Calculated properties

Calculations on famatinite (Cu₃SbS₄) with r2SCAN yield a N(EF) of 0.13 per eV per atom.

With r2SCAN, we obtain for InCu₃La₃ (Cmcm) a N(EF) of 0.87 per eV per atom.